First-principles data

When BaAl$_{4}$ (I4/mmm, no. 139) is calculated with GGA-PBEsol (remark: doubtful: differences from other cells or methods may come from unequal k-meshes, smearings or other settings), the mean linear thermal expansion coefficient at 300 K is 13.99 10⁻⁶/K and the mean Grüneisen parameter at 300 K is 1.384.